DFT results

r²SCAN predicts that Sc₁₂HfAl₃ (P4/mmm, #123) has a cell volume of 359.0 Å³, a number of formula units Z of 1 and a volume per atom of 22.44 Å³.
r²SCAN gives Ba₃SrNb₂O₉ (P3̄m1, #164) a cell volume (Z = 1) of 235.3 Å³.
PET-OMat-S (machine-learned potential) predicts that LaRe₂SiC (Cmcm, #63) has a cell volume (Z = 4) of 331.8 Å³.
SevenNet-l3i5 (machine-learned potential) gives Zn₂Ga₂N₂SO (Pm, #6) a cell volume (Z = 1) of 110.7 Å³.
r2SCAN+SOC predicts that Cu₅Zn₂Al (I4/mmm, #139) has a cell volume of 196.0 Å³ and a number of formula units Z of 2.
r²SCAN gives Mg6SnAl (P4/mmm) a cell volume (Z = 1) of 170.4 Å³.
GGA-PBE predicts that La₂YScO₆ (P3m1, #156) has a cell volume of 146.8 Å³, a number of atoms in the cell of 10 and a volume per atom of 14.68 Å³.
r2SCAN+rVV10 gives RbEuI₃ (Cmcm, #63) a cell volume (20 atoms) of 867.6 Å³.